DFT results

[HSE06] a-LaAlO3, Sb replacing Al, mean over sites (remark: this method failed its lab check; a learned potential made the glass): U_eff = E(q+1) + E(q−1) − 2E(q) at q = +1 = -0.86 eV, U_eff = E(q+1) + E(q−1) − 2E(q) at q = 0 = 2.31 eV
[HSE06] a-Al2O3, Au replacing Al, mean over sites (remark: this method failed its lab check; a learned potential made the glass): U_eff = E(q+1) + E(q−1) − 2E(q) at q = -1 = 0.48 eV